{"formula": "Dy2Hg3Sn3", "sg": "Pmmm, #47", "xc": "r2SCAN", "remark": "4f moments left out", "magnetic moment [μB/formula unit]": 0.00}
{"formula": "ErCoSi2", "sg": "Cmcm", "xc": "r2SCAN", "remark": "other calculations of this phase find no net moment", "magnetic moment [μB/formula unit]": 2.98}
{"formula": "AsOCl (arsenic oxychloride)", "sg": "P2_12_12_1, #19", "xc": "r2SCAN+rVV10", "magnetic moment [μB/formula unit]": 0.00}
{"formula": "Ba5PN5", "sg": "C2/m, #12", "xc": "r2SCAN", "magnetic moment [μB/formula unit]": 0.01}
{"formula": "MgBeTeS", "sg": "P3m1, #156", "xc": "HSE06", "magnetic moment [μB/formula unit]": 0.00}
{"formula": "NdVO4 (neodymium vanadate)", "sg": "P2_1/c, #14", "xc": "r2SCAN", "remark": "4f moments left out", "magnetic moment [μB/formula unit]": 0.00}
{"formula": "Mn5Si3-type Zr5Si3", "xc": "r2SCAN", "magnetic moment [μB/formula unit]": 0.00}
{"formula": "Mn2Ni2GeSi", "sg": "Pmc2_1, #26", "xc": "r2SCAN", "magnetic moment [μB/formula unit]": 6.32}
{"formula": "cubic potassium manganese fluoride", "xc": "r2SCAN", "magnetic moment [μB/formula unit]": 0.00}
{"formula": "DyAsTe", "sg": "Pnma, #62", "xc": "vdW-DF-cx", "remark": "4f moments left out", "magnetic moment [μB/formula unit]": 0.00}
{"formula": "Hf2Sn", "sg": "P6_3/mmc, #194", "xc": "r2SCAN", "magnetic moment [μB/formula unit]": 0.00}
{"formula": "Ba3La2Ce3O12", "sg": "P-62m, #189", "xc": "r2SCAN", "magnetic moment [μB/formula unit]": 0.00}
{"formula": "FeRuO4", "sg": "Imm2, #44", "xc": "LDA", "magnetic moment [μB/formula unit]": 0.00}
{"formula": "RbFeCl3", "sg": "I4/mcm, #140", "xc": "r2SCAN", "magnetic moment [μB/formula unit]": 0.00}
{"formula": "FePtNi2", "sg": "I4/mmm", "xc": "r2SCAN", "magnetic moment [μB/formula unit]": 4.98}
{"formula": "Sn2CuO3", "sg": "P2_1/m, #11", "xc": "HSE06", "remark": "other calculations of this phase find no net moment", "magnetic moment [μB/formula unit]": 0.95}
{"formula": "MnCoH3", "sg": "Pm-3m", "xc": "r2SCAN", "magnetic moment [μB/formula unit]": 0.00}
{"formula": "K2OsBr6 (potassium hexabromoosmate)", "sg": "C2/m, #12", "xc": "r2SCAN", "magnetic moment [μB/formula unit]": 0.00}
{"formula": "Cu2ZrGeO6", "sg": "C2/m, #12", "xc": "r2SCAN", "magnetic moment [μB/formula unit]": 0.00}
{"formula": "CrGeTe6", "sg": "C2/m, #12", "xc": "r2SCAN+rVV10", "magnetic moment [μB/formula unit]": 2.7}
{"formula": "Li2NbF6", "sg": "P-31m", "xc": "PBE", "magnetic moment [μB/formula unit]": 0.00}
{"formula": "Lu2CuB4O10", "sg": "P2_1/c, #14", "xc": "r2SCAN", "magnetic moment [μB/formula unit]": 1.00}
{"formula": "CoF3 (cobalt trifluoride)", "sg": "Imma, #74", "xc": "r2SCAN+U", "magnetic moment [μB/formula unit]": 0.00}
{"formula": "Ca2CuSe3", "sg": "Cmc2_1, #36", "xc": "r2SCAN", "magnetic moment [μB/formula unit]": 0.00}